Calculations on amorphous Si68H32 at 1.842 g/cm³ with r2SCAN+rVV10 (remark: a learned potential made the glass) yield a tensile modulus of 57.377 GPa, a mean coordination number of 3.987, an average bond distance of 2.356 angstrom, a formation energy of 0.190 eV per atom and a pressure of -0.060 GPa.
Calculations on Si0.8H0.2 glass (ρ = 2.196 g/cm³) with r2SCAN+rVV10 (remark: a learned potential made the glass) yield a tensile modulus of 96.060 GPa, an average bond distance of 2.342 angstrom, a formation energy of 0.232 eV per atom and a pressure of 1.971 GPa.